DFT results

We ran hybrid DFT (HSE06) on a Tl atom occupying a Ga site in non-crystalline O-In-Ga-Zn (14.3 at.% In, 14.3 at.% Ga and 14.3 at.% Zn, balance O) (arithmetic mean over sites) (remark: this method failed its lab check; a learned potential made the glass) and found that its effective electron–electron correlation energy U (charge state -1) is -0.75 eV.

When holes trapped by the film itself in a-N₁₈.₁₈O₄₅.₄₅Si₃₆.₃₆ (average over sites) is calculated with hybrid DFT (HSE06) (remark: this method failed its lab check in oxides; a learned potential made the glass; HSE06 spreads holes too much in silica), the effective electron–electron correlation energy U (charge state +1) is 1.36 eV.

We ran hybrid DFT (HSE06) on holes trapped by the film itself in amorphous ZnSnO3 (mean over sites) (remark: this method failed its lab check; a learned potential made the glass) and found that its effective electron–electron correlation energy U (charge state +1) is -0.40 eV.